Simulation summary

* Sr2NiCuSb2 (P-6m2), +1.2% biaxial strain in the (0001) plane: DFT-HSE06 (remark: without LO-TO splitting) ω_max(Γ) 187 1/cm
* BiNa2O6Ta (R3, No. 146): DFT-r2SCAN (remark: without LO-TO splitting) ω_max(Γ) 827 1/cm
* Au3BiS4 (I-42m): DFT-HSE06 (remark: without LO-TO splitting) ω_max(Γ) 261 1/cm
* AgGa3As2Te2 (P-4m2): DFT-r2SCAN (remark: without LO-TO splitting) ω_max(Γ) 258 1/cm